Simulation summary

Compound & Symmetry & Method & Result \\
\hline
C$_{18}$H$_{26}$N$_2$O$_{20}$Yb$_2$ & P$\bar{1}$, triclinic & r2SCAN+rVV10 & Yb 4f orbital occupancy per atom 13; DOS-weighted average of E − E$_{VBM}$ over occupied Yb 4f states -1.24 eV; C 2p orbital occupancy per atom 2.5; DOS-weighted average of E − E$_{VBM}$ over occupied C 2p states -4.86 eV; O 2p orbital occupancy per atom 4.8; DOS-weighted average of E − E$_{VBM}$ over occupied O 2p states -3.15 eV \\
LaAg$_2$SnGe & I4mm, tetragonal & r2SCAN & La 5d orbital occupancy per atom 2.1; occupied La 5d band center relative to the Fermi level -2.33 eV; La 4f orbital occupancy per atom 0.2; occupied La 4f band center relative to the Fermi level -1.57 eV; Ag 4d orbital occupancy per atom 9.8; occupied Ag 4d band center relative to the Fermi level -5.26 eV \\
NaInGeTe$_4$ & I$\bar{4}$, tetragonal & r2SCAN+rVV10 & In 5s orbital occupancy per atom 1.1; DOS-weighted average of E − E$_{VBM}$ over occupied In 5s states -5.51 eV; In 5p orbital occupancy per atom 1.8; Ge 4s orbital occupancy per atom 1.4; DOS-weighted average of E − E$_{VBM}$ over occupied Ge 4s states -8.92 eV; Ge 4p orbital occupancy per atom 2.5 \\
C5H10N2S5 & P-1 & r2SCAN+rVV10 & S 3p orbital occupancy per atom 4.0; DOS-weighted average of E − E$_{VBM}$ over occupied S 3p states -2.28 eV \\
Mg$_3$RuIr$_2$Sn$_3$ & P$\bar{6}$2m, hexagonal & r2SCAN & Ru 4d orbital occupancy per atom 7.7; occupied Ru 4d band center relative to the Fermi level -2.23 eV; Ir 5d orbital occupancy per atom 8.5; occupied Ir 5d band center relative to the Fermi level -2.34 eV; Sn 5s orbital occupancy per atom 1.5; occupied Sn 5s band center relative to the Fermi level -8.00 eV \\
Hf$_2$Ni$_3$Zn & P4mm, tetragonal & r2SCAN & Hf 5d orbital occupancy per atom 3.3; occupied Hf 5d band center relative to the Fermi level -2.69 eV; Ni 3d orbital occupancy per atom 8.9; occupied Ni 3d band center relative to the Fermi level -2.01 eV; Zn 3d orbital occupancy per atom 9.9; occupied Zn 3d band center relative to the Fermi level -7.66 eV \\
K3AcU2O9 & P-3m1 & r2SCAN & K 3p orbital occupancy per atom 6.0; DOS-weighted average of E − E$_{VBM}$ over occupied K 3p states -12.43 eV; Ac 6d orbital occupancy per atom 1.1; DOS-weighted average of E − E$_{VBM}$ over occupied Ac 6d states -2.34 eV; Ac 5f orbital occupancy per atom 0.5; DOS-weighted average of E − E$_{VBM}$ over occupied Ac 5f states -1.71 eV \\
Ga$_2$O$_3$ & Ia$\bar{3}$, cubic & r2SCAN & Ga 4s orbital occupancy per atom 0.5; DOS-weighted average of E − E$_{VBM}$ over occupied Ga 4s states -5.56 eV; Ga 4p orbital occupancy per atom 0.7; DOS-weighted average of E − E$_{VBM}$ over occupied Ga 4p states -3.36 eV; O 2p orbital occupancy per atom 4.9; DOS-weighted average of E − E$_{VBM}$ over occupied O 2p states -2.39 eV \\
CsCdAuSe2 & Cmme & r2SCAN+rVV10 & Cs 5p orbital occupancy per atom 6.0; DOS-weighted average of E − E$_{VBM}$ over occupied Cs 5p states -8.42 eV; Cd 4d orbital occupancy per atom 10; DOS-weighted average of E − E$_{VBM}$ over occupied Cd 4d states -8.10 eV; Au 5d orbital occupancy per atom 9.6; DOS-weighted average of E − E$_{VBM}$ over occupied Au 5d states -2.93 eV \\
Ag$_9$ZnIn$_2$ & P4/mmm, tetragonal & r2SCAN & In 5p orbital occupancy per atom 2.6; occupied In 5p band center relative to the Fermi level -3.37 eV \\
Ca$_5$Ni$_3$ & I4/mcm, tetragonal & r2SCAN & Ni 3d orbital occupancy per atom 9.2; occupied Ni 3d band center relative to the Fermi level -1.29 eV \\
HfCrMn & Imma, orthorhombic & r2SCAN & Hf 5d orbital occupancy per atom 3.1; occupied Hf 5d band center relative to the Fermi level -1.92 eV; Cr 3d orbital occupancy per atom 5.1; occupied Cr 3d band center relative to the Fermi level -2.09 eV; Mn 3d orbital occupancy per atom 5.7; occupied Mn 3d band center relative to the Fermi level -2.57 eV \\